hexagonal BeHfTe (P6<sub>3</sub>/mmc)
functional: r2SCAN+rVV10
magnetic moment: 0.00 μB per formula unit

BaYSc4Te8 (P2/m)
functional: r2SCAN
magnetic moment per formula unit: 0.00 μB

orthorhombic Mg<sub>6</sub>Rh (Cmcm)
functional: r2SCAN
magnetic moment per formula unit: 0.00 μB

orthorhombic Cs<sub>2</sub>CuBi (Cmcm)
functional: PBEsol
total magnetic moment: 0.00 μB/formula unit

tetragonal Ga<sub>2</sub>GeTe (I-42d)
functional: r2SCAN+rVV10
total magnetic moment: 0.00 μB per formula unit

tetragonal CaMnRuP<sub>2</sub> (I-4m2)
functional: r2SCAN
net magnetic moment: 0.00 μB/formula unit

orthorhombic Co<sub>2</sub>Ir<sub>6</sub>Ni (Fmmm)
functional: PBEsol
remark: another spin order may be lower
net magnetic moment: 2.84 μB/formula unit

cubic beryllium aluminate (Fd-3m)
functional: HSE06
magnetic moment: 0.00 μB per formula unit

tetragonal LaThBe<sub>4</sub>C<sub>4</sub> (P4/mmm)
functional: r2SCAN
net magnetic moment: 0.00 μB per formula unit

orthorhombic Al<sub>4</sub>GeC<sub>2</sub> (Pnma)
functional: r2SCAN
total magnetic moment: 0.00 μB/formula unit

cubic Ti<sub>3</sub>W (Fm-3m)
functional: r2SCAN
total spin moment: 2.17 μB/formula unit

tetragonal MnZn<sub>2</sub>S<sub>3</sub> (I-4m2)
functional: HSE06
magnetic moment per formula unit: 0.00 μB